Simulation summary

La8Rh3Ir2 (space group C2/m)
functional: DFT-r2SCAN
net spin moment (with spin-orbit coupling): 0.33 μB per formula unit